DFT results

* CaPtAl3 in I4mm: hybrid DFT (HSE06) volume of the unit cell 197.1 Å³, number of formula units Z 2